{"formula": "Sr2BiNiO6", "sg": "No. 87", "xc": "r2SCAN+U", "energy above the ground-state hull [meV/atom]": 57, "density [g/cc]": 6.94, "heat of formation with spin-orbit effects included [eV/atom]": -1.891}
{"formula": "CsRbNi12In14", "sg": "No. 160", "xc": "r2SCAN+rVV10", "density [g/cc]": 7.50, "formation energy with respect to competing phases [meV/atom]": 12, "cohesive energy of the solid [eV/atom]": 3.70, "total DOS at the Fermi energy [per eV per atom]": 0.43}